First-principles data

Q: What does PBEsol+DMFT give for Co3Pt2Cu [C2/m] (-2.25% biaxial strain in the (001) plane)?
A: The electronic heat capacity coefficient γ is 101.04 mJ/(mol K²).

Task: estimate the DFT (r2SCAN) result for tetragonal MoRh3Al2 [P4/mmm].
Answer: energy above hull 33 meV/atom, cohesive energy 5.67 eV/atom, states at Fermi level 0.29 per eV per atom, unenhanced Sommerfeld coefficient 4.08 mJ/(mol K²) and density 9.32 g/cm³

Task: estimate the PET-MAD, harmonic, on a structure that the potential relaxed and DFT didn't result for BiIn3Te6 [P21/m].
Answer: ratio of the lowest phonon gap's upper edge to its lower (1 if there is no gap) by a learned potential 1, zero-point energy by a learned potential 17.5 meV per atom and vibrational entropy at 298 K by a learned potential 494 J/(mol K)

Task: estimate the PBEsol+DMFT result for tetragonal V5S4 [I4/m].
Answer: electronic heat capacity coefficient γ 17.361 mJ/(mol K²)